Computed values

* CNb₂P MAX phase: DFT-r2SCAN cell volume V (8 atoms) 109.1 Å³, volume per atom 13.64 Å³
* HfNb2 (P-62m): DFT-r2SCAN volume of the unit cell (6 atoms) 117.9 Å³, volume per atom 19.66 Å³
* BiSbTe₃ (P2₁/m): rev-vdW-DF2 cell volume (10 atoms) 338.8 Å³, volume per atom 33.88 Å³
* O₅STi (Pnma): DFT-PBE unit-cell volume (28 atoms) 396.2 Å³
* Si8H19AlCl2N2 (P21): HSE06+D3 cell volume V (64 atoms) 965.5 Å³
* CdIn₂Sc (P4/mmm): DFT-r2SCAN volume of the conventional unit cell (4 atoms) 88.01 Å³
* BeN₂Si (Pm): DFT-HSE06 unit cell volume 98.88 Å³, number of atoms in the cell 12
* ScMgPtAu (F-43m): DFT-r2SCAN unit cell volume 280.0 Å³, number of atoms in the cell 16, volume per atom 17.50 Å³
* N₂ScY₂ (Cm): rMS-RPBEl cell volume V 345.7 Å³, number of formula units Z 4, volume per atom 17.28 Å³
* GaAl4As4Bi (I-4m2): DFT (LDA) unit-cell volume (20 atoms) 482.7 Å³
* ordered Ga₀.₅Al₀.₅As₀.₅Sb₀.₅ (P3m1): SCAN cell volume 104.2 Å³, number of atoms in the cell 4
* NbC (P-6m2): DFT-r2SCAN unit cell volume 23.20 Å³, number of formula units Z 1, volume per atom 11.60 Å³
* Cr₂MnNaO₆ (C2/c): DFT-PBE conventional cell volume (40 atoms) 488.8 Å³
* SrFeSiO4 (I-4): r2SCAN+rVV10 unit-cell volume (Z = 2) 190.4 Å³
* CaCuO₂ (P4/mmm): SCAN unit cell volume (Z = 1) 46.60 Å³, volume per atom 11.65 Å³
* CuNi₂Si₄ (R3̄m): DFT-r2SCAN cell volume (hexagonal axes, Z = 3) 274.1 Å³, volume per atom 13.05 Å³
* NaSSbSe (R3m): PET-OMAD-S+D3(BJ) (machine-learned potential) unit cell volume (hexagonal axes, 12 atoms) 271.4 Å³
* MgScSn (I4/mmm): DFT-r2SCAN volume of the unit cell (Z = 4) 275.2 Å³
* W2Nb (Cmmm): DFT-PBEsol cell volume (Z = 4) 194.4 Å³, volume per atom 16.20 Å³
* HfO₈Ti₂W (Imm2): DFT-PBEsol unit-cell volume (24 atoms) 267.0 Å³, volume per atom 11.13 Å³
* CuGaGe₂Pr (I4mm): DFT-r2SCAN unit-cell volume (Z = 2) 191.9 Å³
* InLaSe₃ (P2₁/m): DFT-r2SCAN cell volume V (Z = 2) 298.4 Å³
* Zn2SSe (P3m1): PET-OMat-S (machine-learned potential) cell volume (8 atoms) 175.1 Å³
* O₁₇Sb₈Zn₃Zr (P1): r2SCAN+rVV10 volume of the unit cell (Z = 1) 435.9 Å³
* Ni₂O₇Y₂ (P1̄): DFT-r2SCAN volume of the conventional unit cell (22 atoms) 293.0 Å³
* Ca₃SSi (Imma): PET-OMAD-S+D3(BJ) (machine-learned potential) unit cell volume (Z = 4) 527.2 Å³, volume per atom 26.36 Å³
* AlBaF₅ (Pnma): DFT-r2SCAN cell volume V 413.0 Å³, number of formula units Z 4, volume per atom 14.75 Å³
* Al₂GaW (I4/mmm): r2SCAN+SOC cell volume V 119.2 Å³, number of atoms in the cell 8, volume per atom 14.89 Å³
* Ga4AsSb3 (P3m1): PET-OMat-S (machine-learned potential) volume of the unit cell (8 atoms) 228.0 Å³
* Be3Zn3SeTe5 (P3m1): DFT-HSE06 unit cell volume (Z = 1) 295.4 Å³
* AlAuSe₂ (I4̄2d): DFT-PBEsol conventional cell volume 381.6 Å³, number of atoms in the cell 16
* AlAs₃GaIn (P3m1): DFT-r2SCAN cell volume 147.9 Å³, number of formula units Z 1, volume per atom 24.65 Å³